DFT results

Q: What does r2SCAN meta-GGA give for La3ScO6 in Cmc21, #36 (at 300 kelvin)?
A: The wavenumber below which vibrational modes carry 50% of the heat current is 47 1/cm and the wavenumber below which vibrational modes carry 90% of the heat current is 161 1/cm.

Q: What does r2SCAN meta-GGA give for HfZr2Rh3 in Immm, #71?
A: The compression modulus is 178 GPa.

Q: What does r2SCAN meta-GGA give for RbLiSeF6 in P312, #149?
A: The computed band-gap energy is 4.70 eV.

Q: What does r2SCAN+rVV10 give for Sn6AsTe3S2 in C2/m?
A: The 450 nm reflectance is 67 %, the 550 nm reflectance is 69 %, the 633 nm reflectance is 69 % and the 650 nm reflectance is 69 %.

Task: estimate the r2SCAN+D4 result for RbO2Cl in Cmcm (remark: without LO-TO splitting).
Answer: highest optical phonon frequency at Γ 830 1/cm

Task: estimate the r2SCAN+rVV10 and r2SCAN result for Ba2MgSb2 in Cmc21, #36.
Answer: electron Fröhlich coupling constant 0.853, stabilisation energy of the electron polaron 16 meV, conduction-band polaron mass 0.42 mₑ, dimensionless Fröhlich hole–phonon coupling constant 0.913, E_bind of the hole polaron 17 meV and polaron effective mass mp* (holes) 0.50 mₑ

Q: What does r2SCANh give for BaZn15S16 in Pm, #6?
A: The average volume per atom is 20.6 Å³/atom.

Q: What does r2SCAN meta-GGA give for Al2GeS in I-42d, #122 (at 600 kelvin)?
A: The wavenumber below which vibrational modes carry 50% of the heat current is 54 1/cm and the wavenumber below which vibrational modes carry 90% of the heat current is 134 1/cm.

Task: estimate the HSE06 with spin–orbit coupling result for holes in Bi3AsTe6 in R3m.
Answer: Seebeck coefficient (1e+20 cm⁻³ doping, 600 K) 145 μV/K

Task: estimate the DFT (PBEsol) result for CuSn in P6/mmm, #191.
Answer: ΔEf 0.03 eV per atom

Q: What does HSE06 with spin–orbit coupling give for electrons in the conduction band of La4Bi2O9 in P1, #1?
A: The (PF/τ)_max (300 K) is 4.9 ×10¹⁰ W/(m K² s), the (PF/τ)_max (600 K) is 9.7 ×10¹⁰ W/(m K² s) and the (PF/τ)_max (900 K) is 12 ×10¹⁰ W/(m K² s).

Task: estimate the r2SCAN meta-GGA result for Y3Mg7Ir4 in C2/m, #12.
Answer: Im ε_inter at ħω = 3 eV 13 and Im ε_inter at ħω = 5 eV 4.4

Q: What does r2SCAN+rVV10 shifted to the HSE06 gap give for Sr6As3P in P21/c, #14?
A: The computed onset energy in excess of the band gap Eg is 0.12 eV, the direct-transition absorption onset at α = 10 × 10⁴ cm⁻¹ is 2.27 eV, the direct absorption coefficient at 589 nm is 4.8 per μm and the ideal solar cell efficiency for a 0.5 μm thick absorber with direct absorption only is 28.5 %.

Q: What does r2SCAN+rVV10 give for the (20-1) facet of GeSiB5 in C2, #5?
A: The surface ionization potential (IP) is 4.80 eV.

Q: What does r2SCAN meta-GGA give for TiTa3W9Ru2 in I4mm, #107?
A: The compression modulus is 284 GPa.

Task: estimate the r2SCAN+rVV10 result for Rb2(SH)Br in P21/m, #11.
Answer: minimum H–S interatomic distance 1.35 Å, minimum Rb–S interatomic distance 3.37 Å and minimum Rb–Br interatomic distance 3.40 Å

Q: What does r2SCAN+rVV10 give for amorphous C40H38Si22 at 1.772 g/cm³ (remark: a learned potential made the glass)?
A: The Young's modulus is 90.199 GPa, the average nearest-neighbor bond length is 1.842 Å, the ΔE_form is 0.038 eV per atom and the pressure (p) is -2.080 GPa.

Q: What does r2SCAN meta-GGA give for Zr2TiC3 in P-3m1, #164 (remark: sensitive to the supercell)?
A: The mean energy for a set of vacant lattice sites is 3.16 eV.

Task: estimate the r2SCAN+D3(BJ) result for a two-dimensional crystal of ZnSnO3 (bilayer, 0° twist, O over deeper-lying O).
Answer: cell parameter a 3.250 Å, mean nearest-neighbour distance 2.015 Å, distance between the outermost atomic planes 11.19 Å and centre-to-centre interlayer spacing 6.848 Å

Task: estimate the r2SCAN meta-GGA result for Ba3AlS4Cl in Pnma, #62.
Answer: net spin moment 0.00 Bohr magnetons per atom

Task: estimate the DFT (PBEsol) result for Cd2Zn3S2Te3 in R3m, #160 (biaxially strained by -2% in the (0001) plane).
Answer: average volume per atom 26.0 Å³/atom

Task: estimate the r2SCAN meta-GGA result for Ta5N6 in C2/m, #12.
Answer: net spin moment 0.00 Bohr magnetons per atom

Q: What does HSE06 hybrid DFT give for RbTbTe4 in P4/nbm (remark: 4f levels left out)?
A: The computed minimum direct energy gap is 1.57 eV, the computed band-gap energy (incl. SOC) is 0.64 eV and the computed min. direct gap (incl. SOC) is 1.51 eV.

Task: estimate the r2SCAN+rVV10 result for SrTl (100) on Ca2Ge (001).
Answer: minimum atom–atom distance between film and substrate 2.77 Å and interface dipole Δ 1.29 eV